PBEsol predicts that In1 N2 Sc1 (space group P3m1) has a cell volume of 59.12 Å³, a number of atoms in the cell of 4 and a volume per atom of 14.78 Å³.
r²SCAN predicts that Al7 P4 Sb3 (space group R3) has a cell volume (hexagonal axes) of 1006 Å³ and a number of atoms in the cell of 42.
r²SCAN gives pyrite-type OsS2 (space group Pa-3) a cell volume of 179.3 Å³ and a number of formula units Z of 4.
rVV10 predicts that Be1 F4 Li2 (space group R-3) has a cell volume (hexagonal axes) of 1380 Å³ and a number of formula units Z of 18.
PET-OMAD-S (machine-learned potential) gives WTaCu2 (space group P-6m2) a cell volume (Z = 1) of 57.62 Å³.
SCAN predicts that C1 Ga1 Mo2 (space group P-6m2) has a cell volume of 51.72 Å³ and a number of atoms in the cell of 4.
r2SCAN+rVV10 predicts that Ho3 In4 Te8 Y1 (space group R-3m) has a cell volume (hexagonal axes, Z = 3) of 1581 Å³.
HSE06 gives N1 O2 Sr1 Ta1 (space group Cc) a cell volume (20 atoms) of 262.8 Å³.
r²SCAN predicts that YNbO4 (space group Cmmm) has a cell volume (Z = 2) of 159.0 Å³.
r²SCAN gives Ag1 I2 Tl1 (space group I4/mcm) a cell volume of 550.5 Å³ and a number of atoms in the cell of 16.
r²SCAN gives O8 Zn6 Zr1 (space group Fm-3m) a cell volume (60 atoms) of 642.9 Å³.
r²SCAN gives Na1 Ni3 O5 Sc1 (space group P2/m) a cell volume (20 atoms) of 199.6 Å³ and a volume per atom of 9.980 Å³.
OFR2 gives MnCu (space group P4/mmm) a cell volume (Z = 1) of 24.46 Å³.
HSE06 gives Al1 Ir6 Zn5 (space group Immm) a cell volume (Z = 2) of 324.9 Å³.
r²SCAN gives Mo2 O6 Rb1 (space group Cmmm) a cell volume of 261.4 Å³ and a number of formula units Z of 2.
r²SCAN predicts that C1 Ge1 Si2 (space group Fmm2) has a cell volume of 261.7 Å³ and a number of atoms in the cell of 16.
PET-OMAD-S (machine-learned potential) gives Al1 In2 P1 Sb2 (space group Imm2) a cell volume (12 atoms) of 351.4 Å³.
PET-OMat-S (machine-learned potential) gives Co1 S6 Sr2 W1 (space group Fm-3m) a cell volume (Z = 4) of 840.3 Å³.
PBEsol gives LaIrAs (space group I41md) a cell volume of 258.6 Å³ and a number of formula units Z of 4.
r²SCAN predicts that SrIr3Ga2 (space group P6/mmm) has a cell volume (Z = 1) of 106.3 Å³.
r²SCAN predicts that Sc2Se2S (space group Immm) has a cell volume (10 atoms) of 232.0 Å³.
rev-vdW-DF2 predicts that Mo1 Se2 Te2 Zr1 (space group P-6m2) has a cell volume of 144.3 Å³ and a number of atoms in the cell of 6.
r²SCAN gives Mg1 P2 Sb2 Si2 Zn1 (space group C2) a cell volume of 383.4 Å³ and a number of atoms in the cell of 16.
r²SCAN gives Ir2 Si1 Zr1 (space group Cmcm) a cell volume of 248.0 Å³ and a number of formula units Z of 4.
r2SCAN+U predicts that Co1 Li1 O9 P3 (space group P21) has a cell volume (56 atoms) of 622.2 Å³.
r²SCAN gives AuScO (space group P4/nmm) a cell volume of 93.24 Å³ and a number of atoms in the cell of 6.
PET-MAD-S 1.6 (machine-learned potential) gives As1 Bi3 S3 (space group P21/m) a cell volume of 388.6 Å³, a number of formula units Z of 2 and a volume per atom of 27.76 Å³.
GFN1-xTB (tight binding) predicts that Ga4AlP5 (space group R3m) has a cell volume (hexagonal axes) of 668.1 Å³ and a number of formula units Z of 3.
r2SCAN+rVV10 gives Sr8AuN4 (space group R-3m) a cell volume (hexagonal axes, Z = 3) of 1094 Å³ and a volume per atom of 28.05 Å³.
SevenNet-l3i5+D3(BJ) (machine-learned potential) predicts that Cd1 Ga1 In1 O4 (space group R3m) has a cell volume (hexagonal axes, Z = 3) of 274.7 Å³.
PBE+U gives Al1 Gd2 Mn2 (space group Cmce) a cell volume of 427.8 Å³, a number of atoms in the cell of 20 and a volume per atom of 21.39 Å³.
optB86b-vdW predicts that Cs2 Ge1 I4 (space group I4/mmm) has a cell volume (Z = 2) of 644.4 Å³.